Computed values

Ag8InSn2 (space group C2/m) by r2SCAN meta-GGA -> formation energy 0.09 eV per atom
trigonal PtCu$_5$Co$_4$ (space group P3m1) by GGA-PBEsol -> formation energy 0.08 eV per atom
rhombohedral Cs$_3$CaNp$_3$S$_8$ (space group R$\bar{3}$m) by r2SCAN+rVV10 -> formation energy -1.91 eV per atom
hexagonal AuGaO$_2$ (space group P6$_3$/mmc) by r2SCAN meta-GGA -> formation energy -1.33 eV per atom
tetragonal BaCo$_2$C$_2$ (space group I4/mmm) by RPA@r2SCAN -> formation energy 0.04 eV per atom
cubic TiCoBi (space group F$\bar{4}$3m) by RPA@r2SCAN -> formation energy -0.35 eV per atom
Rb2Y2BiO6 (space group C2/m) by r2SCAN meta-GGA -> formation energy -2.44 eV per atom
triclinic Na$_2$CrSnBr$_6$ (space group P1) by r2SCAN+U+rVV10 -> formation energy -1.20 eV per atom